First-principles data

| formula | symmetry | theory | remark | result |
|---|---|---|---|---|
| Ti2PtNiAl2 | No. 187 | PET-OMat-S (machine-learned potential) | - | unit-cell volume 88.61 Å³; number of atoms in the cell 6; volume per atom 14.77 Å³ |
| LaCe2Cu2Al7 | No. 166 | r2SCAN | - | unit cell volume (hexagonal axes) 702.0 Å³; number of formula units Z 3 |
| Nb4GaSi | No. 97 | HSE06 | - | unit-cell volume 198.4 Å³; number of atoms in the cell 12 |
| La12Sn3Al | No. 123 | HSE06 | - | cell volume (16 atoms) 513.5 Å³; volume per atom 32.10 Å³ |
| AlSb2S2Br5 | No. 2 | r2SCAN+D4 | - | volume of the unit cell (20 atoms) 667.8 Å³ |
| zinc(II) chloride | No. 122 | MS-B86bl | doubtful: it relaxed to a cell whose proportions differ from the given one's by over 8% | unit cell volume (12 atoms) 367.9 Å³; volume per atom 30.66 Å³ |
| SrSe3 | No. 7 | PET-OMAD-S (machine-learned potential) | - | volume of the conventional unit cell (Z = 2) 217.7 Å³; volume per atom 27.21 Å³ |
| SrNdGaO4 | No. 107 | BEEF-vdW | - | volume of the unit cell (Z = 2) 189.1 Å³ |
| MnCoNi2 | No. 47 | SevenNet-0 (machine-learned potential) | not the ground state | unit cell volume (Z = 1) 44.47 Å³ |
| RuAs4 | No. 2 | r2SCAN | - | conventional cell volume 285.8 Å³; number of formula units Z 3 |
| Ba3Sn5 | No. 43 | r2SCAN | - | volume of the unit cell (Z = 8) 2427 Å³ |
| Zr2Ni2Ag | P4/mbm | r2SCAN | - | conventional cell volume 164.7 Å³; number of formula units Z 2 |
| BaLaCuS3 | Cmcm | PBEsol | - | unit-cell volume 578.7 Å³; number of formula units Z 4 |
| In2PAs | No. 115 | SevenNet-l3i5 (machine-learned potential) | - | unit cell volume 112.1 Å³; number of formula units Z 1; volume per atom 28.04 Å³ |
| HfTi3O8 | No. 3 | MACE-MPA-0 (machine-learned potential) | - | unit cell volume 132.3 Å³; number of formula units Z 1 |
| silver orthomolybdate | No. 227 | vdW-DF2 | - | conventional cell volume (56 atoms) 890.4 Å³ |
| PmScSiO5 | No. 15 | r2SCAN | - | unit cell volume 785.9 Å³; number of formula units Z 8 |
| TiZrSe2Te2 | No. 6 | optB88-vdW | - | unit-cell volume (6 atoms) 163.7 Å³ |
| IrIn2 | No. 140 | PBEsol | - | cell volume V 236.0 Å³; number of atoms in the cell 12 |
| WMo2Te6 | No. 187 | HSE06+D3 | - | unit cell volume 214.3 Å³; number of atoms in the cell 9; volume per atom 23.81 Å³ |
| SrAuAl | No. 187 | r2SCAN | - | cell volume (3 atoms) 77.73 Å³ |
| Rb2K2HgP2 | No. 166 | PET-MAD-S 1.6+D3(BJ) (machine-learned potential) | - | volume of the conventional unit cell (hexagonal axes) 773.3 Å³; number of formula units Z 3 |
| Cd3ZnSe2Te2 | No. 156 | PBEsol | - | conventional cell volume 239.5 Å³; number of atoms in the cell 8 |
| KLaSi(CN2)4 | P21212 | r2SCAN+rVV10 | - | cell volume V (Z = 2) 487.8 Å³ |
| trilithium tantalate | No. 31 | MACE-MPA-0 (machine-learned potential) | - | unit cell volume 189.3 Å³; number of atoms in the cell 16 |
| CsNaGa2Te4 | No. 21 | HSEsol | - | volume of the unit cell 524.2 Å³; number of atoms in the cell 16; volume per atom 32.76 Å³ |
| RbMnOCl2 | No. 140 | r2SCAN+U | - | cell volume (Z = 4) 418.8 Å³; volume per atom 20.94 Å³ |
| AgTa3O8 | P21/c | r2SCAN | - | unit-cell volume (48 atoms) 598.6 Å³; volume per atom 12.47 Å³ |
| PdPt5Sn8 | P2/m | PBEsol | - | volume of the unit cell (14 atoms) 293.6 Å³; volume per atom 20.97 Å³ |
| Co2Sb2O5 | No. 14 | r2SCAN+U+rVV10 | - | cell volume V 238.7 Å³; number of formula units Z 2 |
| Si2CNF | No. 156 | r2SCAN | - | cell volume (5 atoms) 56.75 Å³ |
| WMoN | No. 129 | HSE06 | - | unit cell volume 70.53 Å³; number of formula units Z 2 |